Q: What does GW (G₀W₀@r²SCAN) give for tetragonal AuAgF4 (I4/mcm)?
A: The calculated band gap is 2.94 eV.

Task: estimate the HSE06 result for triclinic Sn2FeF6 (P-1).
Answer: calculated band gap 3.84 eV

Task: estimate the HSE06 result for MgMn2(PO4)2F2 (P-1).
Answer: calculated band gap 3.32 eV

Task: estimate the r2SCAN result for cubic Zn6AgIrBa2 (Fm-3m).
Answer: calculated band gap 0.00 eV

Task: estimate the r2SCAN result for orthorhombic AlPt5 (Cmmm).
Answer: calculated band gap 0.00 eV

Task: estimate the r2SCAN result for ScMg2CBi (P4/mmm).
Answer: calculated band gap 0.00 eV

Q: What does HSE06 give for tetragonal CdZr2Mg2 (I4/mmm)?
A: The calculated band gap is 0.00 eV.

Q: What does r²SCAN+D3(BJ)-ATM give for La4Zr3TiBi2Sb2 (C2)?
A: The calculated band gap is 0.00 eV.

Task: estimate the r2SCAN result for InAl3N4 (P3m1) (at 16 GPa).
Answer: calculated band gap 1.96 eV

Task: estimate the r2SCAN result for cubic Ni4PaLi (F-43m).
Answer: calculated band gap 0.00 eV

Q: What does HSE06 give for rhombohedral AlSiS (R-3m)?
A: The calculated band gap is 1.49 eV.

Q: What does r²SCAN+rVV10 give for rhombohedral YK2RbCl6 (R3)?
A: The calculated band gap is 5.96 eV.